{"formula": "tetragonal Sc5As4P", "sg": "I4/m", "xc": "r²SCAN", "energy above the convex hull [meV atom⁻¹]": 4, "cohesive energy (E_coh) [eV per atom]": 5.11, "Fermi-level density of states [per eV per atom]": 0.11, "unenhanced Sommerfeld coefficient γ [mJ/(mol K²)]": 2.5, "theoretical density [g/cm3]": 4.57}
{"formula": "cubic ZnPtRhY", "sg": "F-43m", "xc": "r²SCAN", "energy above the convex hull [meV atom⁻¹]": 119, "cohesive energy (E_coh) [eV per atom]": 4.95, "Fermi-level density of states [per eV per atom]": 0.54, "unenhanced Sommerfeld coefficient γ [mJ/(mol K²)]": 5.04, "theoretical density [g/cm3]": 11.03, "formation energy per atom including spin-orbit coupling [eV per atom]": -0.756}
{"formula": "monoclinic Zn6Rh2Mn", "sg": "C2/m", "xc": "r²SCAN", "energy above the convex hull [meV atom⁻¹]": 52, "cohesive energy (E_coh) [eV per atom]": 2.85, "Fermi-level density of states [per eV per atom]": 0.29, "unenhanced Sommerfeld coefficient γ [mJ/(mol K²)]": 6.03, "theoretical density [g/cm3]": 8.76}
{"formula": "HfPdCu", "sg": "P4/nmm", "xc": "r²SCAN", "energy above the convex hull [meV atom⁻¹]": 22, "cohesive energy (E_coh) [eV per atom]": 5.31, "Fermi-level density of states [per eV per atom]": 0.32, "unenhanced Sommerfeld coefficient γ [mJ/(mol K²)]": 2.28, "theoretical density [g/cm3]": 12.07, "formation energy per atom including spin-orbit coupling [eV per atom]": -0.522}
{"formula": "monoclinic PtRh3Zr4", "sg": "Pm", "xc": "r²SCAN", "energy above the convex hull [meV atom⁻¹]": 10, "cohesive energy (E_coh) [eV per atom]": 6.54, "Fermi-level density of states [per eV per atom]": 0.75, "unenhanced Sommerfeld coefficient γ [mJ/(mol K²)]": 14.08, "theoretical density [g/cm3]": 9.83, "formation energy per atom including spin-orbit coupling [eV per atom]": -0.942}
{"formula": "hexagonal Al9Mn2Ca", "sg": "P6/mmm", "xc": "r²SCAN", "energy above the convex hull [meV atom⁻¹]": 88, "cohesive energy (E_coh) [eV per atom]": 3.56, "Fermi-level density of states [per eV per atom]": 0.20, "unenhanced Sommerfeld coefficient γ [mJ/(mol K²)]": 5.5, "theoretical density [g/cm3]": 3.29}
{"formula": "orthorhombic MnCuBi2S5", "sg": "Cmc21", "xc": "r²SCAN", "energy above the convex hull [meV atom⁻¹]": 60, "cohesive energy (E_coh) [eV per atom]": 3.43, "Fermi-level density of states [per eV per atom]": 0.25, "unenhanced Sommerfeld coefficient γ [mJ/(mol K²)]": 5.31, "theoretical density [g/cm3]": 5.83, "formation energy per atom including spin-orbit coupling [eV per atom]": -0.431}
{"formula": "tetragonal AuCu2Pd", "sg": "P4/mmm", "xc": "r²SCAN", "energy above the convex hull [meV atom⁻¹]": 0.0, "cohesive energy (E_coh) [eV per atom]": 3.96, "Fermi-level density of states [per eV per atom]": 0.26, "unenhanced Sommerfeld coefficient γ [mJ/(mol K²)]": 2.40, "theoretical density [g/cm3]": 12.91, "formation energy per atom including spin-orbit coupling [eV per atom]": -0.144}
{"formula": "monoclinic Cu3Pt2", "sg": "C2/m", "xc": "r²SCAN", "energy above the convex hull [meV atom⁻¹]": 37, "cohesive energy (E_coh) [eV per atom]": 4.75, "Fermi-level density of states [per eV per atom]": 0.49, "unenhanced Sommerfeld coefficient γ [mJ/(mol K²)]": 5.80, "theoretical density [g/cm3]": 14.64, "formation energy per atom including spin-orbit coupling [eV per atom]": -0.127}
{"formula": "orthorhombic SnSr", "sg": "Cmcm", "xc": "r²SCAN", "energy above the convex hull [meV atom⁻¹]": 0.0, "cohesive energy (E_coh) [eV per atom]": 3.32, "Fermi-level density of states [per eV per atom]": 0.37, "unenhanced Sommerfeld coefficient γ [mJ/(mol K²)]": 1.74, "theoretical density [g/cm3]": 4.91, "formation energy per atom including spin-orbit coupling [eV per atom]": -0.797, "measured": "density 5.02 g/cm³ (CrB type, X-ray diffraction)"}
{"formula": "cubic AlY3", "sg": "Pm-3m", "xc": "r²SCAN", "energy above the convex hull [meV atom⁻¹]": 64, "cohesive energy (E_coh) [eV per atom]": 4.18, "Fermi-level density of states [per eV per atom]": 0.79, "unenhanced Sommerfeld coefficient γ [mJ/(mol K²)]": 7.40, "theoretical density [g/cm3]": 4.43}
{"formula": "orthorhombic Zr2BaN3", "sg": "Immm", "xc": "r²SCAN", "energy above the convex hull [meV atom⁻¹]": 46, "cohesive energy (E_coh) [eV per atom]": 6.26, "Fermi-level density of states [per eV per atom]": 0.28, "unenhanced Sommerfeld coefficient γ [mJ/(mol K²)]": 3.96, "theoretical density [g/cm3]": 6.33}
{"formula": "rhombohedral ZrAg6F12", "sg": "R-3", "xc": "r²SCAN", "energy above the convex hull [meV atom⁻¹]": 31, "cohesive energy (E_coh) [eV per atom]": 3.72, "Fermi-level density of states [per eV per atom]": 0.46, "unenhanced Sommerfeld coefficient γ [mJ/(mol K²)]": 20.7, "theoretical density [g/cm3]": 5.51}
{"formula": "tetragonal Au5Ca2Si", "sg": "I4mm", "xc": "r²SCAN", "energy above the convex hull [meV atom⁻¹]": 104, "cohesive energy (E_coh) [eV per atom]": 3.78, "Fermi-level density of states [per eV per atom]": 0.28, "unenhanced Sommerfeld coefficient γ [mJ/(mol K²)]": 5.28, "theoretical density [g/cm3]": 9.77, "formation energy per atom including spin-orbit coupling [eV per atom]": -0.551}
{"formula": "rhombohedral Al6AgLa2Si4", "sg": "R-3m", "xc": "r²SCAN", "energy above the convex hull [meV atom⁻¹]": 12, "cohesive energy (E_coh) [eV per atom]": 4.28, "Fermi-level density of states [per eV per atom]": 0.27, "unenhanced Sommerfeld coefficient γ [mJ/(mol K²)]": 8.2, "theoretical density [g/cm3]": 4.01}
{"formula": "monoclinic FeMnV3", "sg": "C2/m", "xc": "r²SCAN", "energy above the convex hull [meV atom⁻¹]": 112, "cohesive energy (E_coh) [eV per atom]": 4.42, "Fermi-level density of states [per eV per atom]": 0.82, "unenhanced Sommerfeld coefficient γ [mJ/(mol K²)]": 9.70, "theoretical density [g/cm3]": 7.15}
{"formula": "rhombohedral Zn14Co3Gd2", "sg": "R-3m", "xc": "r²SCAN", "energy above the convex hull [meV atom⁻¹]": 15, "cohesive energy (E_coh) [eV per atom]": 2.49, "Fermi-level density of states [per eV per atom]": 0.39, "unenhanced Sommerfeld coefficient γ [mJ/(mol K²)]": 17.7, "theoretical density [g/cm3]": 8.21}
{"formula": "tetragonal In3CuLa4", "sg": "P4/mmm", "xc": "r²SCAN", "energy above the convex hull [meV atom⁻¹]": 43, "cohesive energy (E_coh) [eV per atom]": 3.85, "Fermi-level density of states [per eV per atom]": 0.89, "unenhanced Sommerfeld coefficient γ [mJ/(mol K²)]": 16.80, "theoretical density [g/cm3]": 6.86}
{"formula": "cubic Cu3Ag4RbF12", "sg": "Im-3", "xc": "r2SCAN+U", "energy above the convex hull [meV atom⁻¹]": 40, "Fermi-level density of states [per eV per atom]": 0.29, "unenhanced Sommerfeld coefficient γ [mJ/(mol K²)]": 14.0, "theoretical density [g/cm3]": 5.32}
{"formula": "monoclinic Sn2PdRhLa", "sg": "P21/m", "xc": "r²SCAN", "energy above the convex hull [meV atom⁻¹]": 0.0, "cohesive energy (E_coh) [eV per atom]": 4.84, "Fermi-level density of states [per eV per atom]": 0.56, "unenhanced Sommerfeld coefficient γ [mJ/(mol K²)]": 6.65, "theoretical density [g/cm3]": 8.70, "formation energy per atom including spin-orbit coupling [eV per atom]": -0.844}
{"formula": "TiRhAl", "sg": "P-62m", "xc": "r²SCAN", "energy above the convex hull [meV atom⁻¹]": 57, "cohesive energy (E_coh) [eV per atom]": 5.41, "Fermi-level density of states [per eV per atom]": 0.32, "unenhanced Sommerfeld coefficient γ [mJ/(mol K²)]": 2.25, "theoretical density [g/cm3]": 6.58}
{"formula": "rhombohedral Ag2Pd15Ca2", "sg": "R-3m", "xc": "r²SCAN", "energy above the convex hull [meV atom⁻¹]": 23, "cohesive energy (E_coh) [eV per atom]": 3.99, "Fermi-level density of states [per eV per atom]": 1.00, "unenhanced Sommerfeld coefficient γ [mJ/(mol K²)]": 44.8, "theoretical density [g/cm3]": 9.69}
{"formula": "hexagonal PdCsH3", "sg": "P63/mmc", "xc": "r²SCAN", "energy above the convex hull [meV atom⁻¹]": 34, "cohesive energy (E_coh) [eV per atom]": 2.60, "Fermi-level density of states [per eV per atom]": 0.07, "unenhanced Sommerfeld coefficient γ [mJ/(mol K²)]": 0.85, "theoretical density [g/cm3]": 4.43}
{"formula": "tetragonal Ga5RhCa", "sg": "P4/mmm", "xc": "r²SCAN", "energy above the convex hull [meV atom⁻¹]": 66, "cohesive energy (E_coh) [eV per atom]": 3.58, "Fermi-level density of states [per eV per atom]": 0.29, "unenhanced Sommerfeld coefficient γ [mJ/(mol K²)]": 4.83, "theoretical density [g/cm3]": 6.42}